Simulation summary

Crystal & Space group & System & Functional & Remark & Net moment [μB per atom] \\
\hline
CuMoO4-III & P-1 & -4.5% biaxial strain in the (010) plane & DFT-HSE06 & not the ground state & 0.17 \\
TlAg2RuCl8 & P2/m & - & r2SCAN+rVV10 & - & 0.00 \\